Formula & Space group & Method & Remark & Total spin moment per formula unit [μB] \\
\hline
CoCuAg & P3m1 & DFT (PBEsol) & not the ground state & 1.58 \\
HfMoTc & Cmcm & DFT (r2SCAN) & - & 0.00 \\
AlCuCoRu & P4mm & DFT-LDA & another spin order may be lower & 1.44 \\
Tc₄Mo₃Zr & Im3̄m & DFT (PBEsol) & - & 0.00 \\
Cu₂BaAsF & R3̄m & DFT (r2SCAN) & - & 0.00 \\
Sr2Ag(AsO4)2 & C2/m & DFT (r2SCAN) & - & 0.00 \\
CuYO₂ & Pnnm & r2SCAN+U & - & 0.00 \\
Cs2AcPu2O7 & P1 & DFT (r2SCAN) & - & 0.00 \\
BaTeI & P4/nmm & r2SCAN+rVV10 & - & 0.00 \\
CuCo₂Pt₆W₃ & Cmmm & DFT (r2SCAN) & another spin order may be lower & 4.64 \\
MnSr₄O₅ & P2₁/m & DFT (r2SCAN) & - & 0.00 \\
PdCoSr₂As₂ & P6̄m2 & DFT (PBEsol) & - & 0.00 \\
RuFeSc₂ & P4/mmm & MS0 & another spin order may be lower & 1.14 \\
Ni₆PtFe & Pmm2 & TPSS & another spin order may be lower & 7.16 \\
RuMn & Pm3̄m & HSE12 & doubtful & 3.30 \\
GaIrCr & P3m1 & DFT-LDA & doubtful & 0.21 \\
Fe21Ge4BAs3 & P-3m1 & DFT (r2SCAN) & - & 55.98 \\
Al₄In₈SbAs₁₁ & Cm & r2SCAN+rVV10 & - & 0.00 \\
Au₂Co₄MnMgN₂ & I4/mmm & HISS & another spin order may be lower & 11.85 \\
KPdCrF6 & Cc & r2SCAN+U & - & 0.00 \\
Ge₇Se₈ & Amm2 & r2SCAN+rVV10 & - & 0.00 \\
CrCs₃F₅ & P4/mmm & r2SCAN+U & the magnetic order is undecided & 4.00 \\
Mg3CrN3 & Cmcm & DFT (r2SCAN) & - & 0.00 \\
AuLi₃C₄ & C2/m & DFT (r2SCAN) & - & 0.00 \\